Simulation summary

1. Sc₂(SO₄)₃ (R3̄c, no. 167), neutral Vac(O), site 36f at 0.03 0.21 0.2, O-rich: DFT-r2SCAN defect formation energy 3.12 eV
2. LaBi₃Te₆ (P2₁/m, no. 11), neutral Vac(Bi), Bi-rich: DFT-r2SCAN defect formation energy 1.60 eV
3. Au3Sb2 (P21/c), neutral Sb interstitial, 30-atom cell, Sb-rich: PET-MAD-S 1.6 (machine-learned potential) (remark: doubtful: the cell, or its vacuum, may be too small for this result) defect formation energy 2.34 eV
4. Ti6CoS2 (P31m), neutral S vacancy, 27-atom cell, from the pure elements: DFT (LDA) (remark: doubtful: it includes the strain energy of another functional's geometry) defect formation energy 5.33 eV
5. ScCr₂Pd₉ (P4/mmm, no. 123), neutral Cr(Pd) (site 3 of 4), 48-atom cell, from the pure elements: DFT-r2SCAN (remark: not the ground state) defect formation energy 0.32 eV
6. Ga₆Al₂N₅As₃ (P1, no. 1), neutral Asᵢ, 32-atom cell, from the pure elements: DFT-HSE06 (remark: doubtful: it includes the strain energy of another functional's geometry) defect formation energy 3.21 eV
7. Mg₂CdZn₂O₅ (C2, no. 5), neutral Vac(Mg), 30-atom cell, from the pure elements: DFT-HSE06 (remark: doubtful: it includes the strain energy of another functional's geometry) defect formation energy 9.56 eV
8. Na2PdCl6, neutral Na vacancy in a sheet, 36-atom cell, from the pure elements: DFT-HSE06 (remark: doubtful: it includes the strain energy of another functional's geometry) defect formation energy 5.65 eV
9. RhTeCl, neutral Vac(Rh) in a sheet, 36-atom cell, from the pure elements: DFT-HSE06 defect formation energy 2.55 eV
10. Y6Zn23 (Fm-3m), neutral Zn vacancy, site 32f at 0.12 0.12 0.12, Zn-rich: DFT-r2SCAN defect formation energy 0.76 eV
11. diamond (C), neutral Hᵢ, 54-atom cell, from the pure elements: MACE-MPA-0 (machine-learned potential) defect formation energy 3.57 eV
12. Zn₇S₅SeTe (R3m, no. 160), neutral Vac(Zn) (site 6 of 7), 42-atom cell, from the pure elements: r2SCAN+D3(BJ)-ATM (remark: doubtful: it includes the strain energy of another functional's geometry) defect formation energy 3.95 eV